{"compound": "cotunnite hafnium(IV) oxide", "space_group": "Pnma", "system": "Li(i) defect", "method": "r2SCAN with HSE06 band edges", "transition level above valence band (+1/0) [eV]": 4.96, "transition level below conduction band (+1/0) [eV]": 0.02}
{"compound": "Zn2WO4", "space_group": "C2/c", "system": "Dy(Zn) defect", "method": "HSE06", "remark": "further charges may be stable; 4f levels left out", "transition level above valence band (+1/-1) [eV]": 1.19, "transition level below conduction band (+1/-1) [eV]": 0.68, "transition level above valence band (-1/-3) [eV]": 1.33, "transition level below conduction band (-1/-3) [eV]": 0.54}
{"compound": "amorphous silicon-nitrogen (42.9 at.% Si and 57.1 at.% N)", "system": "C(Si) defect, mean over sites", "method": "r2SCAN", "remark": "the same calculation in HSE06 failed its lab check in oxides; a learned potential made the glass", "transition level above valence band (+1/0) [eV]": 0.04, "transition level above valence band (0/-1) [eV]": 2.27, "transition level above valence band (-1/-2) [eV]": 1.75, "transition level above valence band (0/-2) [eV]": 2.01}
{"compound": "AgBi2Se3Cl", "space_group": "P21/m", "system": "H(i) defect", "method": "r2SCAN+rVV10 with HSE06 band edges", "transition level above valence band (+1/-1) [eV]": 0.79, "transition level below conduction band (+1/-1) [eV]": 0.31}
{"compound": "CaNb2O4", "space_group": "Pbcm", "system": "F on O's site, site 4d at 0.49 0.64 0.25", "method": "HSE06", "remark": "further charges may be stable", "transition level above valence band (+1/-1) [eV]": 0.79, "transition level below conduction band (+1/-1) [eV]": 1.28}
{"compound": "Zn4P6N12S", "space_group": "I-43m", "system": "N(i) defect", "method": "r2SCAN with HSE06 band edges", "remark": "further charges may be stable", "transition level above valence band (+1/0) [eV]": 1.81, "transition level below conduction band (+1/0) [eV]": 4.02, "transition level above valence band (0/-1) [eV]": 3.15, "transition level below conduction band (0/-1) [eV]": 2.68, "transition level above valence band (-1/-3) [eV]": 5.22, "transition level below conduction band (-1/-3) [eV]": 0.61}
{"compound": "RbNaS", "space_group": "P4/nmm", "system": "V(Rb) defect", "method": "r2SCAN+rVV10 with HSE06 band edges", "remark": "further charges may be stable", "transition level above valence band (0/-1) [eV]": 0.77, "transition level below conduction band (0/-1) [eV]": 2.70}
{"compound": "LiGeSe2", "space_group": "P-1", "system": "Br(Se) defect, site 2i at 0.26 0.66 0.07", "method": "r2SCAN with HSE06 band edges", "remark": "further charges may be stable", "transition level above valence band (+1/-1) [eV]": 1.37, "transition level below conduction band (+1/-1) [eV]": 0.69}
{"compound": "GeS2", "space_group": "I-42d", "system": "S vacancy", "method": "HSE06", "transition level above valence band (+2/0) [eV]": 0.92, "transition level below conduction band (+2/0) [eV]": 2.78, "transition level above valence band (0/-1) [eV]": 2.41, "transition level below conduction band (0/-1) [eV]": 1.29, "transition level above valence band (-1/-2) [eV]": 2.59, "transition level below conduction band (-1/-2) [eV]": 1.11}
{"compound": "Li6NBr3", "space_group": "Ibca", "system": "Br(i) defect", "method": "DD-RSH-CAM", "transition level above valence band (+1/0) [eV]": 1.85, "transition level below conduction band (+1/0) [eV]": 3.09, "transition level above valence band (0/-1) [eV]": 2.39, "transition level below conduction band (0/-1) [eV]": 2.56}
{"compound": "Ag2TeS3", "space_group": "Cc", "system": "Cl on S's site, site 4a at 0.26 0.46 0.68", "method": "DD-RSH-CAM", "transition level above valence band (+1/0) [eV]": 1.34, "transition level below conduction band (+1/0) [eV]": 1.24, "transition level above valence band (0/-1) [eV]": 1.45, "transition level below conduction band (0/-1) [eV]": 1.14}
{"compound": "KAuSe", "space_group": "Cmcm", "system": "N(Se) defect", "method": "HSE06", "transition level above valence band (0/-1) [eV]": 1.74, "transition level below conduction band (0/-1) [eV]": 0.99}
{"compound": "Rb2Pt3S4", "space_group": "Fmmm", "system": "N(S) defect", "method": "HSE06", "transition level above valence band (0/-1) [eV]": 1.11, "transition level below conduction band (0/-1) [eV]": 1.25}
{"compound": "brannerite-type zinc metavanadate", "space_group": "C2/m", "system": "H(i) defect", "method": "HSE06", "transition level above valence band (+1/0) [eV]": 2.09, "transition level below conduction band (+1/0) [eV]": 1.72}
{"compound": "K4BeP2", "space_group": "R-3m", "system": "Eu(K) defect, site 6c at 0 0 0.21", "method": "r2SCAN+rVV10 with HSE06 band edges", "remark": "further charges may be stable", "transition level above valence band (+2/+1) [eV]": 0.11, "transition level below conduction band (+2/+1) [eV]": 1.78}
{"compound": "RbIn5S8", "space_group": "C2/m", "system": "In(Rb) defect", "method": "r2SCAN with HSE06 band edges", "remark": "further charges may be stable", "transition level above valence band (+2/0) [eV]": 1.41, "transition level below conduction band (+2/0) [eV]": 0.92}
{"compound": "alpha-gallium mononitride", "system": "K(Ga) defect", "method": "r2SCAN with HSE06 band edges", "transition level above valence band (+1/0) [eV]": 0.89, "transition level below conduction band (+1/0) [eV]": 2.31, "transition level above valence band (-1/-2) [eV]": 1.75, "transition level below conduction band (-1/-2) [eV]": 1.44}
{"compound": "Ag2ScInO4", "space_group": "P-3m1", "system": "V(Ag) defect", "method": "r2SCAN with HSE06 band edges", "transition level above valence band (0/-1) [eV]": 0.10, "transition level below conduction band (0/-1) [eV]": 2.08}
{"compound": "CdAsP", "space_group": "I212121", "system": "V(P) defect", "method": "r2SCAN with HSE06 band edges", "remark": "further charges may be stable", "transition level above valence band (+1/-1) [eV]": 1.07, "transition level below conduction band (+1/-1) [eV]": 0.08}
{"compound": "BN", "space_group": "F-43m", "system": "C on N's site next to O on N's site", "method": "HSE06", "transition level above valence band (+1/0) [eV]": 0.29, "transition level below conduction band (+1/0) [eV]": 5.50}
{"compound": "Ba3As2P4O16", "space_group": "C2/c", "system": "H(i) defect", "method": "r2SCAN with HSE06 band edges", "remark": "further charges may be stable", "transition level above valence band (+1/-1) [eV]": 3.45, "transition level below conduction band (+1/-1) [eV]": 2.71}
{"compound": "Li3NbO4", "space_group": "P2/c", "system": "interstitial O", "method": "r2SCAN with HSE06 band edges", "transition level above valence band (+1/0) [eV]": 1.25, "transition level below conduction band (+1/0) [eV]": 4.23, "transition level above valence band (0/-2) [eV]": 3.62, "transition level below conduction band (0/-2) [eV]": 1.86}
{"compound": "Mg2HfO4", "space_group": "C2/m", "system": "Al on Hf's site", "method": "r2SCAN with HSE06 band edges", "remark": "further charges may be stable", "transition level above valence band (0/-1) [eV]": 1.62, "transition level below conduction band (0/-1) [eV]": 3.86}
{"compound": "α-quartz SiO2", "space_group": "P3221", "system": "Al on Si's site next to Mg on Si's site", "method": "HSE06", "remark": "the host may rearrange around Al_Si–Mg_Si(0)", "transition level above valence band (0/-1) [eV]": 2.37, "transition level below conduction band (0/-1) [eV]": 5.41}